r2SCAN predicts that intermetallic Ti$_5$Tl [No. 65] has a volume of the conventional unit cell of 217.4 Å³, a number of formula units Z of 2 and a volume per atom of 18.12 Å³. r2SCAN+D4 predicts that titanium telluride (Ti$_2$Te$_3$) [No. 160] has a volume of the unit cell (hexagonal axes) of 396.6 Å³ and a number of atoms in the cell of 15. LDA gives ordered Ga$_{0.5}$Al$_{0.5}$P [No. 115] a volume of the unit cell of 79.46 Å³ and a number of atoms in the cell of 4. r2SCAN+rVV10 predicts that tin antimonide (SnSb$_3$) [No. 166] has a volume of the unit cell (hexagonal axes) of 717.8 Å³ and a number of formula units Z of 6. HSE06 gives yttrium platinum phosphide (YPtP) [No. 187] a volume of the conventional unit cell (Z = 1) of 56.72 Å³. r2SCAN gives NaSi$_2$N$_3$ [No. 36] a conventional cell volume (24 atoms) of 253.0 Å³. r2SCANh gives NaSbP$_2$S$_6$ [No. 146] a volume of the unit cell (hexagonal axes) of 735.0 Å³, a number of formula units Z of 3 and a volume per atom of 24.50 Å³. MACE-MPA-0+D3(BJ) (machine-learned potential) predicts that gallium scandium oxide (GaScO$_3$) [No. 156] has a cell volume V of 59.46 Å³ and a number of formula units Z of 1. PBEsol gives Ca3ZnO4 [Pmm2] a cell volume (8 atoms) of 119.3 Å³. rMS-RPBEl predicts that intermetallic Pd$_4$Ag$_2$ZnGa [No. 123] has a unit cell volume (Z = 1) of 120.2 Å³. r2SCAN+D3(BJ) gives W$_2$TaS$_2$Se$_4$ [No. 156] a unit-cell volume (9 atoms) of 186.0 Å³. r2SCAN predicts that magnesium manganese carbide (Mg$_2$Mn$_2$C$_3$) [No. 12] has a unit cell volume (14 atoms) of 157.5 Å³.